Lu2Ti2O7 (lutetium titanate) (C2/m, no. 12) by r²SCAN → single-axis rms displacement u_rms (Lu, 0 K) 0.030 Å, single-axis rms displacement u_rms (Ti, 0 K) 0.039 Å, single-axis rms displacement u_rms (O, 0 K) 0.060 Å
Pmmn CuTe(001) covered by Pm-3m NdCd(110) by r2SCAN+rVV10 → work per unit area to separate the interface into two free surfaces 1.52 J/m^2, shortest film–substrate distance 2.85 Å, contact potential difference Φ(NdCd) − Φ(CuTe) -1.18 eV
LiGaCl4 (lithium tetrachlorogallate) (P21/c, no. 14) by r²SCAN → non-SOC r2SCAN band gap 5.19 eV
bilayer with PbI2 on top of BiTeCl by HSE06 with r2SCAN's spin-orbit shift → calculated energy gap of PbI2 2.54 eV
amorphous Al89Si11 oxynitride with 42% N by r2SCAN+rVV10 (remark: a learned potential made the glass) → glass-limit thermal conductivity at 300 K from Cahill's formula 1.5 W/mK, glass-limit thermal conductivity from Cahill's formula for T ≫ Θ_D 2.1 W/mK, speed of sound (longitudinal) 8.75 km/s, transverse sound speed c_T 4.89 km/s
BaCo4B4 (P42/n, no. 86) by r²SCAN → cobalt site moment 0.60 μB
NbPt8 (I4/mmm, no. 139) by r²SCAN → real dielectric function ε_1(633 nm) -5.9, ε_2 at 633 nm 31
SrBe3O4 (P-62c), Li on Sr's site, in the growth that favours it most by r2SCAN with HSE06 band edges (remark: further charges may be stable) → defect formation energy at the valence band maximum (q = +1) 2.64 eV, defect formation energy at the valence band maximum (q = 0) 2.20 eV, defect formation energy at the valence band maximum (q = -1) 3.82 eV
Fr2AgAmI6 (Fm-3m) by HSE06 → calculated E_gap 1.18 eV
Cu2MnGaS4 (I-42m, no. 121) by r²SCAN → Cu-3d N(E_F) per eV per Cu atom 0.60, Mn-3d N(E_F) per eV per Mn atom 0.29, Ga-4s N(E_F) per eV per Ga atom 0.006, Ga-4p N(E_F) per eV per Ga atom 0.029, S-3p N(E_F) per eV per S atom 0.41
K3Sc2AlSe6 (C2/m, no. 12) by r2SCAN+rVV10 → hole effective mass along the a axis 0.51 m0, b-axis hole mass m_h,b 0.58 m0, effective hole mass along the ab-plane normal 4.3 m0
LiLa4RhO8 (Cmmm, no. 65) by r²SCAN → average spin moment m_s per Rh site including the moments it induces 2 μB
AgIn2PSe2 (I-4m2, no. 119), vacancy on the P sublattice (V_P), in the growth that favours it most by r2SCAN+rVV10 with HSE06 band edges (remark: further charges may be stable) → defect formation energy at the valence band maximum (q = +1) 1.80 eV, defect formation energy at the valence band maximum (q = -1) 3.31 eV, defect formation energy at the valence band maximum (q = -2) 4.50 eV, defect formation energy at the valence band maximum (q = -3) 5.97 eV
TaNbWAg3 (Pm, no. 6) by HSE12 → DOS within ~0.2 eV of E_F 0.622 states/eV per atom
BaLa4Cu4FeO13 (P4/m, no. 83) by r2SCAN+U (remark: may be too low, without LO-TO splitting) → highest phonon frequency ω_max 711 cm-1
Er2Mg (I4/mmm, no. 139) by r²SCAN → average imaginary part of the interband relative permittivity (800–2500 nm) 33
ordered GeTe0.5Se0.5 (R3m, no. 160) by HSE06 + SOC → S_undoped(300 K) -124 μV K⁻¹, S_undoped(600 K) -108 μV K⁻¹, S_undoped(900 K) -100 μV K⁻¹
CsSCN (cesium thiocyanate) (Pnma, no. 62), mobile holes (h⁺) by HSE06 + SOC → largest ratio of power factor to scattering time at 300 K 19 ×10¹⁰ W/(m K² s), largest ratio of power factor to scattering time at 600 K 23 ×10¹⁰ W/(m K² s), largest ratio of power factor to scattering time at 900 K 23 ×10¹⁰ W/(m K² s)
baryte (barium sulfate) by revPBE → ion-clamped dielectric constant 2.73
Ni2IrInB (P4/mmm, no. 123) by r²SCAN → ΔE_f -0.21 eV per atom
Rb2CdZn2S4 (C2/m, no. 12) by r2SCAN+rVV10 → S 3p PDOS per atom integrated over occupied states 5.3, VBM-referenced center of mass of the occupied S 3p partial DOS -2.19 eV
NbBr5 (P-1), on the r2SCAN+rVV10 structure by G0W0 and the Bethe-Salpeter equation, for the lowest exciton, which may be dark or indirect (remark: estimated for the indirect exciton, with the direct one at 2.09 eV) → calculated optical energy gap 2.01 eV [expt.: NbBr5 (phase not stated): band gap = 2.0 eV]
Ni4Al3Ge(11-20) surface (R3, no. 146), terminated by half a plane of Al, with NiAl beneath by r²SCAN → work function Φ 4.54 eV
Nb2O3I4 (C2/c, no. 15) by r2SCAN+D4 → V/N 28.2 Å³ per atom
Ra3Ca2Si2N6 (C2/c, no. 15) by r²SCAN → convex hull distance ΔE_hull 0.0 meV atom⁻¹, cohesive energy 4.70 eV per atom, crystallographic density D_x 6.32 g/cm^3, formation enthalpy with spin-orbit coupling -1.114 eV per atom
Mn2FeB2(100) surface (P4/mbm, no. 127), terminated by half a plane of Fe, with B beneath by r²SCAN → surface formation energy 2.99 J/m^2
BaPt2SnAs (P21/m, no. 11) by r²SCAN → bulk resistivity times mean free path along the axis where the product is largest 60.6 ×10⁻¹⁶ Ω m²
Y2Se (R-3m, no. 166) by r²SCAN → incompressibility 59 GPa
δ-strontium metasilicate, at 600 K by r²SCAN → κ_lat (a axis) 1.4 W/mK, b-axis lattice thermal conductivity 1.4 W/mK, lattice thermal conductivity κ_l in the c direction 1.4 W/mK
PbSe3 (P21/m, no. 11), free carriers (electrons) by r2SCAN + SOC (remark: The undoped crystal's own electrons and holes change the coefficient by 10 μV/K or more up to 10¹⁸ per cm³ at 300 K, up to 10¹⁹ at 600 K and up to 10²⁰ at 900 K, and the second set's often at heavier doping and lower temperature too. Those values, of which some even have their sign reversed, hang on the gap, and on giving electrons and holes the same relaxation time. r2SCAN usually makes a gap too narrow. HSE06 gives these bands a gap of 0.39 eV) → 600 K Seebeck coefficient when doped to 1e+18 carriers per cubic centimeter 64 μV K⁻¹, 600 K Seebeck coefficient when doped to 1e+19 carriers per cubic centimeter -139 μV K⁻¹, 600 K Seebeck coefficient when doped to 1e+20 carriers per cubic centimeter -161 μV K⁻¹, 600 K Seebeck coefficient when doped to 1e+21 carriers per cubic centimeter -83 μV K⁻¹
Cs2SiICl3 (Pnma, no. 62) by r2SCAN+rVV10 → shear modulus 5 GPa, Young's modulus 14 GPa
K2S2O5 (P21/m, no. 11) by r²SCAN → root-mean-square displacement of oxygen atoms along a at 298 K 0.167 Å, root mean square displacement (RMSD) of O along the crystallographic b axis at 298 K 0.183 Å, rms vibrational amplitude of oxygen in the c direction at 298 K 0.193 Å